First-principles data

Calculations on CsCaH3 (space group P6_3/mmc) with DFT-r2SCAN yield a magnetization M of 0.00 μ_B/atom. With DFT-PBE, we obtain for LaNiGeH (space group Cc) a magnetization M of 0.00 μ_B/atom.